Q: What does r2SCAN give for MgHf2ZrRh4 [R-3m]?
A: The Hf 5d PDOS at E_F (states/eV/Hf atom) is 0.64, the Zr 4d PDOS at E_F (states/eV/Zr atom) is 0.66 and the Rh 4d PDOS at E_F (states/eV/Rh atom) is 0.71.

Task: estimate the HSE06 result for Sr2Pd3O8 [C2/m].
Answer: computed band gap E_g 2.60 eV